Ti2FeGe2 (P4/mbm) by DFT-r2SCAN → ΔE_hull 72 meV per atom, atomisation energy per atom 4.86 eV atom⁻¹, density of states at the Fermi energy 0.40 per eV per atom, unrenormalised electronic heat capacity coefficient 4.75 mJ/(mol K²), ρ 6.56 g cm⁻³
FeRhGe2 (Pmc21) by DFT-r2SCAN → ΔE_hull 70 meV per atom, atomisation energy per atom 4.70 eV atom⁻¹, density of states at the Fermi energy 0.43 per eV per atom, unrenormalised electronic heat capacity coefficient 4.08 mJ/(mol K²), ρ 8.52 g cm⁻³
Hf3FeIr2 (Cmmm) by DFT-r2SCAN → ΔE_hull 49 meV per atom, atomisation energy per atom 7.08 eV atom⁻¹, density of states at the Fermi energy 0.56 per eV per atom, unrenormalised electronic heat capacity coefficient 7.98 mJ/(mol K²), ρ 15.96 g cm⁻³, E_form (SOC) -0.751 eV atom⁻¹
Ca6In5Bi (Cmmm) by DFT-r2SCAN → ΔE_hull 61 meV per atom, atomisation energy per atom 2.86 eV atom⁻¹, density of states at the Fermi energy 0.34 per eV per atom, unrenormalised electronic heat capacity coefficient 9.7 mJ/(mol K²), ρ 4.92 g cm⁻³, E_form (SOC) -0.628 eV atom⁻¹
manganese americium sulfide MnAmS3 (Pnma) by DFT-r2SCAN → ΔE_hull 9 meV per atom, atomisation energy per atom 4.33 eV atom⁻¹, density of states at the Fermi energy 0.51 per eV per atom, unrenormalised electronic heat capacity coefficient 6.00 mJ/(mol K²), ρ 6.86 g cm⁻³, E_form (SOC) -1.472 eV atom⁻¹
Ho4IrIn intermetallic (F-43m) by DFT-r2SCAN (remark: 4f levels left out) → ΔE_hull 2 meV per atom, density of states at the Fermi energy 0.59 per eV per atom, unrenormalised electronic heat capacity coefficient 8.28 mJ/(mol K²), ρ 10.37 g cm⁻³, E_form (SOC) -0.705 eV atom⁻¹
Li2MgTl intermetallic (Fm-3m) by DFT-r2SCAN → ΔE_hull 33 meV per atom, atomisation energy per atom 1.96 eV atom⁻¹, density of states at the Fermi energy 0.29 per eV per atom, unrenormalised electronic heat capacity coefficient 2.72 mJ/(mol K²), ρ 5.35 g cm⁻³, E_form (SOC) -0.248 eV atom⁻¹
yttrium copper arsenide YCu2As2 (P-3m1) by DFT-r2SCAN → ΔE_hull 27 meV per atom, atomisation energy per atom 4.25 eV atom⁻¹, density of states at the Fermi energy 0.44 per eV per atom, unrenormalised electronic heat capacity coefficient 5.15 mJ/(mol K²), ρ 6.54 g cm⁻³
MnFe5 intermetallic (Amm2) by DFT-r2SCAN → ΔE_hull 150 meV per atom, atomisation energy per atom 4.28 eV atom⁻¹, density of states at the Fermi energy 0.71 per eV per atom, unrenormalised electronic heat capacity coefficient 10.08 mJ/(mol K²), ρ 7.34 g cm⁻³
Ga2ZnCuIr2Zr3 (Amm2) by DFT-r2SCAN → ΔE_hull 5 meV per atom, atomisation energy per atom 5.45 eV atom⁻¹, density of states at the Fermi energy 0.48 per eV per atom, unrenormalised electronic heat capacity coefficient 10.26 mJ/(mol K²), ρ 10.18 g cm⁻³, E_form (SOC) -0.745 eV atom⁻¹
SrLaPd2 intermetallic (P2_1/m) by DFT-r2SCAN → ΔE_hull 0.0 meV per atom, atomisation energy per atom 4.23 eV atom⁻¹, density of states at the Fermi energy 0.61 per eV per atom, unrenormalised electronic heat capacity coefficient 5.72 mJ/(mol K²), ρ 6.86 g cm⁻³
lanthanum iridium tin antimonide LaIr2SnSb (P4/nmm) by DFT-r2SCAN → ΔE_hull 27 meV per atom, atomisation energy per atom 5.51 eV atom⁻¹, density of states at the Fermi energy 0.38 per eV per atom, unrenormalised electronic heat capacity coefficient 4.45 mJ/(mol K²), ρ 11.54 g cm⁻³, E_form (SOC) -0.694 eV atom⁻¹
Mn3GeN (Cmcm) by DFT-r2SCAN → ΔE_hull 0.0 meV per atom, atomisation energy per atom 4.07 eV atom⁻¹, density of states at the Fermi energy 0.35 per eV per atom, unrenormalised electronic heat capacity coefficient 4.15 mJ/(mol K²), ρ 6.49 g cm⁻³
hafnium manganese germanide HfMnGe (P4/nmm) by DFT-r2SCAN → ΔE_hull 53 meV per atom, atomisation energy per atom 5.07 eV atom⁻¹, density of states at the Fermi energy 0.57 per eV per atom, unrenormalised electronic heat capacity coefficient 4.05 mJ/(mol K²), ρ 10.12 g cm⁻³, E_form (SOC) -0.580 eV atom⁻¹
Ca4Cd3In intermetallic (I4/mmm) by DFT-r2SCAN → ΔE_hull 0.0 meV per atom, atomisation energy per atom 2.18 eV atom⁻¹, density of states at the Fermi energy 0.54 per eV per atom, unrenormalised electronic heat capacity coefficient 10.24 mJ/(mol K²), ρ 4.55 g cm⁻³
calcium palladium silicide CaPdSi2 (Cmcm) by DFT-r2SCAN → ΔE_hull 43 meV per atom, atomisation energy per atom 4.54 eV atom⁻¹, density of states at the Fermi energy 0.33 per eV per atom, unrenormalised electronic heat capacity coefficient 3.08 mJ/(mol K²), ρ 4.54 g cm⁻³
Ta2VCr3 intermetallic (R-3m) by DFT-r2SCAN → ΔE_hull 21 meV per atom, atomisation energy per atom 5.21 eV atom⁻¹, density of states at the Fermi energy 0.56 per eV per atom, unrenormalised electronic heat capacity coefficient 7.92 mJ/(mol K²), ρ 11.28 g cm⁻³, E_form (SOC) -0.036 eV atom⁻¹
InGa2Al intermetallic (P4/mmm) by DFT-r2SCAN → ΔE_hull 119 meV per atom, atomisation energy per atom 2.80 eV atom⁻¹, density of states at the Fermi energy 0.41 per eV per atom, unrenormalised electronic heat capacity coefficient 3.88 mJ/(mol K²), ρ 5.99 g cm⁻³
calcium nickel copper silicide CaNiCuSi2 (I-4m2) by DFT-r2SCAN → ΔE_hull 19 meV per atom, atomisation energy per atom 4.52 eV atom⁻¹, density of states at the Fermi energy 0.48 per eV per atom, unrenormalised electronic heat capacity coefficient 5.70 mJ/(mol K²), ρ 4.66 g cm⁻³
SrInGa3 intermetallic (Cmcm) by DFT-r2SCAN → ΔE_hull 52 meV per atom, atomisation energy per atom 2.95 eV atom⁻¹, density of states at the Fermi energy 0.29 per eV per atom, unrenormalised electronic heat capacity coefficient 3.40 mJ/(mol K²), ρ 5.76 g cm⁻³
ScAl3 (I4/mmm) by DFT-r2SCAN → ΔE_hull 53 meV per atom, atomisation energy per atom 4.13 eV atom⁻¹, density of states at the Fermi energy 0.42 per eV per atom, unrenormalised electronic heat capacity coefficient 3.96 mJ/(mol K²), ρ 3.02 g cm⁻³; vs experiment: ScAl3 (Pm-3m): density 3.032 g/cm³ (X-ray density)
cobalt vanadium telluride CoVTe4 (P2/m) by r²SCAN+rVV10 → ΔE_hull 114 meV per atom, atomisation energy per atom 3.58 eV atom⁻¹, density of states at the Fermi energy 0.62 per eV per atom, unrenormalised electronic heat capacity coefficient 8.76 mJ/(mol K²), ρ 7.04 g cm⁻³, E_form (SOC) -0.256 eV atom⁻¹
Sc6NiZn5 intermetallic (Cmmm) by DFT-r2SCAN → ΔE_hull 6 meV per atom, atomisation energy per atom 3.43 eV atom⁻¹, density of states at the Fermi energy 0.64 per eV per atom, unrenormalised electronic heat capacity coefficient 18.0 mJ/(mol K²), ρ 5.05 g cm⁻³
actinium plutonium selenide AcPuSe2 (R-3m) by r²SCAN+rVV10 → ΔE_hull 13 meV per atom, atomisation energy per atom 5.26 eV atom⁻¹, density of states at the Fermi energy 0.78 per eV per atom, unrenormalised electronic heat capacity coefficient 7.36 mJ/(mol K²), ρ 9.19 g cm⁻³, E_form (SOC) -1.981 eV atom⁻¹